Computed values

r2SCAN+U predicts that Cr2P5O16 [P2/c] has an onset of opposite-spin states below the top of the valence band of 0.99 eV and a conduction band edge splitting ΔEc between spin channels of 3.35 eV.
r2SCAN+U and HSE06 gives CaLa3Co2O8 [Cm] a vibrational frequency with the highest IR intensity of 258 cm⁻¹, an integrated IR intensity (strongest peak) of 2798 km/mol, a total integrated IR intensity of 11617 km/mol and a largest ωLO among the polar modes of 711 cm⁻¹.
r²SCAN gives kappa-Mo4Zr9P a P-site Vzz of -2.74 ×10²¹ V/m² and an EFG asymmetry parameter η at the P site of 0.00.
r2SCAN+rVV10 predicts that SnPbLi2Br6 [R3] has an energy above the convex hull of 28 meV atom⁻¹, a cohesive energy Ec of 3.10 eV/atom, a ρ_calc of 4.77 g cm⁻³ and a formation energy with SOC of -1.200 eV/atom.
r²SCAN predicts that Ga2Pt4HfSc [P-6m2] has a ⟨q_Bader⟩(Sc) of 1.73 e, a ⟨q_Bader⟩(Hf) of 1.97 e, a ⟨q_Bader⟩(Pt) of -1.24 e and a ⟨q_Bader⟩(Ga) of 0.63 e.
r²SCAN predicts that PuNp2Li3Se6 [C2/m] has a mh* (∥ a) of 0.52 m₀, a m*h,b of 1.8 m₀ and a hole effective mass perpendicular to the ab plane of 2.9 m₀.
r²SCAN predicts that Zn2TeS [P-4m2] (at 300 K) has a lattice contribution to the thermal conductivity along a within one grain of size 100 nm of 5.7 W/(m K), a lattice contribution to the thermal conductivity along b within one grain of size 100 nm of 5.7 W/(m K) and a lattice thermal conductivity along the c axis within a single 100 nm grain of 4.1 W/(m K).
r²SCAN gives BiAc6O12 [R-3] a ⟨q_Bader⟩(Bi) of 2.53 e, a ⟨q_Bader⟩(Ac) of 2.27 e and a ⟨q_Bader⟩(O) of -1.34 e.